DFT results

Crystal; Space group; Functional; Result
Ta2PtS7; #12; r²SCAN+rVV10; "nearest neighbours (S–S) 2.33 Å; nearest neighbours (Pt–S) 2.36 Å; nearest neighbours (Ta–S) 2.37 Å"
Hf2AuGa3; Cm; r2SCAN meta-GGA; "nearest neighbours (Au–Ga) 2.50 Å; nearest neighbours (Ga–Ga) 2.50 Å; nearest neighbours (Hf–Ga) 2.87 Å"
MnTl2SiPo4; #121; r²SCAN+rVV10; "nearest neighbours (Si–Po) 2.65 Å; nearest neighbours (Mn–Po) 2.84 Å; nearest neighbours (Tl–Tl) 3.51 Å"
KFeAs; #129; r²SCAN+rVV10; "nearest neighbours (Fe–As) 2.49 Å; nearest neighbours (K–As) 3.26 Å"
CaEuCu2Sb2; #164; r2SCAN meta-GGA; "nearest neighbours (Cu–Sb) 2.57 Å; nearest neighbours (Ca–Cu) 3.29 Å; nearest neighbours (Eu–Sb) 3.35 Å"
Cs3InS3; #12; r²SCAN+rVV10; "nearest neighbours (In–S) 2.43 Å; nearest neighbours (Cs–S) 3.36 Å"
Sc3Pt2Au; P4/mmm; r2SCAN meta-GGA; "nearest neighbours (Sc–Pt) 2.84 Å; nearest neighbours (Sc–Au) 2.93 Å"
Na4PmTb3S8; #166; r2SCAN meta-GGA; "nearest neighbours (Tb–S) 2.76 Å; nearest neighbours (Pm–S) 2.81 Å; nearest neighbours (Na–S) 2.90 Å"
K2Na3TlO4; #58; r2SCAN meta-GGA; "nearest neighbours (Tl–O) 2.15 Å; nearest neighbours (Na–O) 2.21 Å; nearest neighbours (K–O) 2.76 Å"
C18H24N10O12Zn; #2; r²SCAN+rVV10; "nearest neighbours (O–H) 0.99 Å; nearest neighbours (N–H) 1.02 Å; nearest neighbours (C–H) 1.08 Å; nearest neighbours (C–O) 1.25 Å; nearest neighbours (N–N) 1.31 Å; nearest neighbours (C–N) 1.32 Å"
Ca3Ga4; Immm; r2SCAN meta-GGA; "nearest neighbours (Ga–Ga) 2.46 Å; nearest neighbours (Ca–Ga) 3.11 Å"
YScInGa; F-43m; r2SCAN meta-GGA; "nearest neighbours (Sc–In) 3.09 Å; nearest neighbours (Y–Ga) 3.09 Å; nearest neighbours (Y–In) 3.09 Å"
RbCaCoBr5; #15; r²SCAN+U+rVV10; "nearest neighbours (Co–Br) 2.42 Å; nearest neighbours (Ca–Br) 2.76 Å; nearest neighbours (Rb–Br) 3.30 Å"
Pb4SnS5; #139; r²SCAN+rVV10; "nearest neighbours (Sn–S) 2.89 Å; nearest neighbours (Pb–S) 2.93 Å"
Cs4Mg3CdF12; #166; r2SCAN meta-GGA; "nearest neighbours (Mg–F) 1.98 Å; nearest neighbours (Cd–F) 2.26 Å; nearest neighbours (Cs–F) 3.04 Å"
AgPt2S4; #10; r2SCAN meta-GGA; "nearest neighbours (Pt–S) 2.32 Å; nearest neighbours (Ag–S) 2.51 Å"
CaBi2O4; #12; r2SCAN meta-GGA; "nearest neighbours (Bi–O) 2.14 Å; nearest neighbours (Ca–O) 2.33 Å"
double perovskite Ba2ZnMoO6; -; r2SCAN meta-GGA; "nearest neighbours (Mo–O) 1.93 Å; nearest neighbours (Zn–O) 2.13 Å; nearest neighbours (Ba–O) 2.87 Å"
Ba2Ag5Ga4; #12; r2SCAN meta-GGA; "nearest neighbours (Ga–Ga) 2.46 Å; nearest neighbours (Ag–Ga) 2.58 Å; nearest neighbours (Ba–Ga) 3.41 Å"
ZrCoCuSi2; #119; r2SCAN meta-GGA; "nearest neighbours (Co–Si) 2.29 Å; nearest neighbours (Cu–Si) 2.29 Å; nearest neighbours (Zr–Si) 2.87 Å"
Ba2AgAl3; #8; r2SCAN meta-GGA; "nearest neighbours (Ag–Al) 2.63 Å; nearest neighbours (Al–Al) 2.67 Å; nearest neighbours (Ba–Ag) 3.48 Å; nearest neighbours (Ba–Al) 3.54 Å"
SrMgRhCu; R3m; r2SCAN meta-GGA; "nearest neighbours (Mg–Rh) 2.59 Å; nearest neighbours (Mg–Cu) 2.60 Å; nearest neighbours (Sr–Cu) 2.97 Å"
RbPuGe2Cl8; #2; r²SCAN+rVV10; "nearest neighbours (Ge–Cl) 2.29 Å; nearest neighbours (Pu–Cl) 2.68 Å; nearest neighbours (Rb–Cl) 3.17 Å"
C14H14FeO7; #4; r²SCAN+rVV10; "nearest neighbours (H–C) 1.08 Å; nearest neighbours (C–O) 1.15 Å; nearest neighbours (C–C) 1.41 Å; nearest neighbours (Fe–C) 1.76 Å"